Simulation summary

orthorhombic LiNbS<sub>3</sub> in Amm2
functional: GGA-PBEsol
theoretical band gap: 0.17 eV